Calculated properties

r2SCAN+D3(BJ) gives NOF (space group P212121) (remark: doubtful: it relaxed to a cell whose proportions differ from the given one's by over 8%) a Hill shear modulus of 5.10 GPa, a Hill-averaged Young's modulus of 12.78 GPa and a Hill-averaged Poisson ratio of 0.254.